First-principles data

## Pt$_2$Ca$_3$As$_4$ (C2/m)
r2SCAN meta-GGA results
average QTAIM charge of Ca: 1.46 e
average QTAIM charge of Pt: -1.04 e
average QTAIM charge of As: -0.57 e

## Pb3GeSn2 (P3m1)
MACE-MPA-0 (machine-learned potential) results
formation energy from the elements: 0.20 eV per atom

## a-(In$_2$O$_3$)$_{0.414}$(GeO$_2$)$_{0.438}$(Ga$_2$O$_3$)$_{0.148}$
r2SCAN+rVV10 results
remark: a learned potential made the glass
harmonic specific heat at 500 K: 0.486 J/(g K)
harmonic specific heat at 600 K: 0.502 J/(g K)

## WNbS$_4$ (Amm2)
rVV10 results
cell volume per atom: 19.4 Å3/atom

## NbS$_2$F$_2$ (P$\bar{1}$), 600 K
r2SCAN+rVV10 results
median phonon MFP for thermal transport: 34 nm
thermal-conductivity-weighted median phonon group velocity: 3.6 km s⁻¹
τ$_{median}$ of heat-conducting phonons: 8.7 ps

## HfMoAl (Amm2)
r2SCAN meta-GGA results
ε$_2$ at 0.5 eV excluding the intraband (Drude) term: 98
ε$_2$ at 0.75 eV excluding the intraband (Drude) term: 60
ε$_2$ at 1 eV excluding the intraband (Drude) term: 44
ε$_2$ at 1.25 eV excluding the intraband (Drude) term: 37
ε$_2$ at 1.5 eV excluding the intraband (Drude) term: 31
ε$_2$ at 2 eV excluding the intraband (Drude) term: 27

## Fe$_2$BaP$_2$ (I4/mmm), NSP calculation
r2SCAN meta-GGA results
bulk modulus B$_0$: 99 GPa

## Ga$_2$PdLa$_8$ (C2/m)
r2SCAN meta-GGA results
per-atom electron population of the occupied Ga(4s) states: 1.2
occupied Ga 4s band centre relative to E$_F$: -5.88 eV
per-atom electron population of the occupied Ga(4p) states: 2.1
occupied Ga 4p band centre relative to E$_F$: -1.41 eV

## WCrO$_3$ (P2$_1$/c)
r2SCAN+U results
rate of change of the band gap with pressure: 17.9 meV/GPa
theoretical band gap volume deformation potential: -3.06 eV
theoretical rate of change of the minimum vertical gap with the natural logarithm of volume: -3.17 eV
volume dependence of the magnetic moment, ∂ln m/∂ln V: 0.52
bulk modulus: 171 GPa

## PdZn$_2$O$_4$ (P4$_1$22)
r2SCAN meta-GGA results
distance between the nearest zinc and oxygen atoms: 1.96 Å
distance between the nearest palladium and oxygen atoms: 1.99 Å

## EuTlS$_2$ (R$\bar{3}$m), dilute Hf solute
r2SCAN+rVV10 results
remark: it replaces Eu; with a chemical potential of -5.21 eV for the replaced atom
solution energy relative to the elemental solute: -6.32 eV

## PbIBr (Pnma), vacant Br site (Va$_{\mathrm{Br}}$)
r2SCAN+rVV10 with HSE06 band edges results
remark: further charges may be stable
(+/-) CTL above the VBM: 2.35 eV
(+/-) CTL below the CBM: 0.91 eV